With r2SCAN+rVV10, we obtain for L12 Ni3Fe [Pm-3m] a volume of the unit cell (Z = 1) of 42.95 Å³.
With r²SCAN, we obtain for BiInSeS2 [Pnma] a volume of the unit cell of 524.0 Å³ and a number of formula units Z of 4.
Calculations on In3Al2N5 [Imm2] with r²SCAN yield a volume of the unit cell of 265.8 Å³ and a number of formula units Z of 2.
With SevenNet-0 (machine-learned potential), we obtain for Mg2Hg2TeSe3 [Cm] a volume of the unit cell of 486.2 Å³ and a number of formula units Z of 2.
With PET-OMAD-S (machine-learned potential), we obtain for PbCd2STe2 [Imm2] a volume of the unit cell (12 atoms) of 410.5 Å³ and a volume per atom of 34.21 Å³.
With r²SCAN, we obtain for Y10Ga3Bi3 [P-62m] a volume of the unit cell (Z = 1) of 445.6 Å³ and a volume per atom of 27.85 Å³.
With optB86b-vdW, we obtain for VAs [I4_1md] a volume of the unit cell of 119.9 Å³ and a number of atoms in the cell of 8.
With r²SCAN, we obtain for DyRhGa5 [P4/mmm] a volume of the unit cell (7 atoms) of 124.9 Å³.
Calculations on MgCdZn2O4 [Cmmm] with r²SCAN yield a volume of the unit cell of 167.6 Å³ and a number of formula units Z of 2.
Calculations on GeSi3 [P3m1] with GGA-PBEsol yield a volume of the unit cell of 82.47 Å³ and a number of formula units Z of 1.
Calculations on pyroxmangite (MnSiO3) with r2SCAN+U yield a volume of the unit cell (Z = 14) of 811.3 Å³.
Calculations on ThZn3 [P6_3/mmc] with r²SCAN yield a volume of the unit cell (8 atoms) of 159.0 Å³ and a volume per atom of 19.88 Å³.
With r²SCAN, we obtain for Zr2GaC [P63/mmc] a volume of the unit cell (Z = 2) of 136.1 Å³.
Calculations on GeZrTiO6 [P3m1] with SevenNet-0 (machine-learned potential) yield a volume of the unit cell of 90.81 Å³, a number of atoms in the cell of 9 and a volume per atom of 10.09 Å³.
Calculations on ThCoNiGa2 [P4/nmm] with LDA yield a volume of the unit cell of 157.8 Å³ and a number of formula units Z of 2.
With GGA-PBEsol, we obtain for MgNbC2 [P4/mmm] a volume of the unit cell of 44.45 Å³, a number of formula units Z of 1 and a volume per atom of 11.11 Å³.
Calculations on ScBiO4 [P2/c] with HSE06 yield a volume of the unit cell (12 atoms) of 149.9 Å³.
With GGA-PBEsol, we obtain for MgInI2Cl [P4/mmm] a volume of the unit cell (5 atoms) of 158.6 Å³.
With r²SCAN, we obtain for LiCaSi [Immm] a volume of the unit cell (Z = 4) of 258.4 Å³.
With r²SCAN, we obtain for Y6Zn2Sn [Immm] a volume of the unit cell of 995.0 Å³ and a number of formula units Z of 4.
With HSE06, we obtain for Mn2Cr3AlS8 [R-3m] a volume of the unit cell (hexagonal axes, Z = 3) of 780.9 Å³ and a volume per atom of 18.59 Å³.
Calculations on BaAsBS4 [C2/m] with r²SCAN yield a volume of the unit cell (28 atoms) of 718.2 Å³ and a volume per atom of 25.65 Å³.
With r²SCAN, we obtain for L10 TiGa [P4/mmm] a volume of the unit cell (2 atoms) of 30.97 Å³.
With HSE06, we obtain for Sn5S4Se [R-3m] a volume of the unit cell (hexagonal axes, 30 atoms) of 749.8 Å³ and a volume per atom of 24.99 Å³.
With PET-OMat-S (machine-learned potential), we obtain for CuIn2 [Fm-3m] a volume of the unit cell (Z = 4) of 258.6 Å³ and a volume per atom of 21.55 Å³.
With r2SCAN+rVV10, we obtain for TlBi [P21/m] a volume of the unit cell of 123.9 Å³ and a number of formula units Z of 2.
With OFR2, we obtain for TaIrRhZn [I-4m2] a volume of the unit cell of 116.3 Å³ and a number of formula units Z of 2.
With GGA-PBEsol, we obtain for CrTiNbN3 [I4mm] (remark: not the ground state) a volume of the unit cell of 114.4 Å³, a number of atoms in the cell of 12 and a volume per atom of 9.533 Å³.
Calculations on BaCaMo2O8 [I-4] with r²SCAN yield a volume of the unit cell of 357.7 Å³ and a number of formula units Z of 2.
Calculations on VNbO4 [I-4m2] with GGA-PBEsol yield a volume of the unit cell of 143.5 Å³ and a number of formula units Z of 2.
With MACE-MPA-0 (machine-learned potential), we obtain for Sr6Pt2Pd [P-31m] a volume of the unit cell of 350.6 Å³ and a number of atoms in the cell of 9.
With GGA-PBE, we obtain for ZnSnBi2 [R3m] a volume of the unit cell (hexagonal axes, 12 atoms) of 433.8 Å³.